Computed values

Within DFT-PBEsol, YCu (space group Pm$\bar{3}$m, cubic) is found to have a unit cell volume (Z = 1) of 40.15 Å³ and a volume per atom of 20.07 Å³.
Within PET-OMat-S (machine-learned potential), Y$_5$NiAu$_4$ (space group P4/mmm, tetragonal) is found to have a volume of the unit cell (Z = 1) of 225.8 Å³ and a volume per atom of 22.58 Å³.